Simulation summary

| crystal | space group | functional | remark | total spin moment [μB per formula unit] |
|---|---|---|---|---|
| CrAs | Pnma | revTPSS | in its own antiferromagnetic order | 0.00 |
| As3 Ca1 | P-1 | r2SCAN+rVV10 | - | 0.00 |
| Fe6Ga2C | P4/mmm | PBEsol | - | 10.16 |
| Li1 O6 Sc1 Ti2 | R3 | r2SCAN | - | 0.00 |
| Fe2 Ni1 O12 P3 | R-3c | r2SCAN+U | - | 11.40 |
| C4 K3 Pt2 Rb1 | P63mc | r2SCAN | - | 0.00 |
| LiCo4PBi2 | P4/mmm | PBEsol | doubtful | 0.36 |
| Zr3Mn8Si | Cm | r2SCAN | - | 0.00 |
| rutile MnF2 | - | HSE06 | - | 0.00 |
| Ba1 Cr2 O6 Sr1 | Fm-3m | PBEsol | - | 0.00 |
| Ca1 Cl3 K1 | Cmcm | r2SCAN | - | 0.00 |
| Al2 Mg1 Se4 | R-3m | rev-vdW-DF2 | - | 0.00 |